* C₁₃H₁₁Br₂N₂Sb [Cm, #8], P = 8 GPa: r2SCAN maximum first-shell N–neighbour separation r_max 1.345 angstrom